First-principles data

Rb2FeSnBr6 (rubidium iron tin bromide) (Immm, #71)
functional: r2SCAN+U+rVV10
hole mass along the b-axis: 0.93 m_0
a-axis hole mass mh,a: 0.94 m_0
hole effective mass along the c axis: 0.99 m_0

Rb2TcI4Cl2 (C2/m, #12)
functional: r2SCAN+rVV10
hole mass along the b-axis: 0.53 m_0
hole effective mass along the c axis: 0.67 m_0
effective mass of holes normal to the (100) plane: 9.4 m_0

SrCu2S2 (strontium copper sulfide) (I4/mmm, #139)
functional: r²SCAN
mh* (ab plane): 3.2 m_0
hole effective mass along the c axis: 1.5 m_0

TmHBrCl (P63mc, #186)
functional: r2SCAN+rVV10
mh* (ab plane): 1.9 m_0
hole effective mass along the c axis: 1.0 m_0